Computed values

- CdHg4SSe4 [I-4m2]: PBEsol volume of the unit cell 559.4 Å³, number of formula units Z 2
- SbSeS5 [P1]: r2SCAN+rVV10 unit cell volume (14 atoms) 396.2 Å³, volume per atom 28.30 Å³
- LaZnSi [Cmcm, no. 63]: PET-OMAD-S (machine-learned potential) unit-cell volume 259.3 Å³, number of atoms in the cell 12
- PdCoSn₆ [R-3, no. 148]: HSE12 cell volume V (hexagonal axes, Z = 3) 560.0 Å³
- Mn [Pm-3n, no. 223]: PBEsol unit cell volume 83.23 Å³, number of atoms in the cell 8
- KTlIn₂TeSe₃ [C2/c, no. 15]: r2SCAN+rVV10 conventional cell volume (64 atoms) 2077 Å³
- MnReGa₂Si₂ [Imma, no. 74]: PBEsol cell volume V (Z = 4) 309.7 Å³
- Y₃ThH₆ [R-3m, no. 166]: r2SCANh unit-cell volume (hexagonal axes) 422.4 Å³, number of formula units Z 3, volume per atom 14.08 Å³
- BaAl₂Ge₂ [P-3m1, no. 164]: r2SCAN unit cell volume (Z = 1) 123.9 Å³
- Hf3MoC4 [Pmmm]: PET-OMat-S (machine-learned potential) cell volume V 95.21 Å³, number of atoms in the cell 8
- Cs3Ag3Bi2 [R-3m]: r2SCAN volume of the unit cell (hexagonal axes) 939.4 Å³, number of formula units Z 3
- SnP₃ [R-3m, no. 166]: LDA cell volume V (hexagonal axes, 24 atoms) 471.8 Å³, volume per atom 19.66 Å³
- C₁₇Fe₅PdO₁₆ [P-1, no. 2]: HSE06+D3 cell volume V 1162 Å³, number of formula units Z 2
- Ti₃Pt₃Ge₂Si [C222₁, no. 20]: PBEsol unit cell volume 620.2 Å³, number of atoms in the cell 36
- SnO₂ [Fd-3m, no. 227]: PBE volume of the unit cell 708.6 Å³, number of atoms in the cell 24
- Mg₂CdHg₂S₅ [I-4m2, no. 119]: MACE-MPA-0 (machine-learned potential) unit cell volume 507.3 Å³, number of formula units Z 2